DFT results

P21/m NbSe3(10-1) on Fm-3m Ir2P(111) by r2SCAN+rVV10 → separation work 1.19 J m⁻², shortest interatomic distance across the interface 2.41 Å, work function of the film minus that of the substrate -0.30 eV